DFT results

## orthorhombic ruthenium diboride
r²SCAN+rVV10 results
density: 7.61 g/cm³
energy above competing phases: -14 meV/atom
cohesive energy: 6.74 eV/atom
states at Fermi level: 0.18 per eV per atom
lab value: density = 7.567 g/cm³ (X-ray)

## Ag1 Cs2 F6 Pd1 (Fm$\bar{3}$m)
PBEsol results
density of states within about 0.2 eV of the Fermi level: 0.385 states/eV per atom

## Si dimer terminated by Br on the left atom and OH on the right
PBE results
strain and crowding energy: 0.02 eV per dimer
ionisation energy: 4.97 eV

## Ag4AlO2 (R-3m)
PBEsol with the coupling to phonons results
Sommerfeld coefficient γ: 2.50 mJ/(mol K²)

## Ca1 Pt1 Si1 (P2$_1$3), (111)-oriented surface
r2SCAN results
surface energy: 1.33 J/m2

## Al1 B1 N2 (P$\bar{4}$m2)
PBEsol results
remark: doubtful
hole mass (harmonic mean over directions): 0.714 m_e

## Au1 Ge1 Sc1 (P6$_3$mc), -3% biaxial strain in the (0001) plane
r2SCAN results
remark: doubtful
density of states within about 0.2 eV of the Fermi level: 0.156 states/eV per atom

## KI (P63/mmc), at 3 GPa
PBE+D3(BJ) results
lowest optical phonon at the zone centre (negative if imaginary): 68.68 cm⁻¹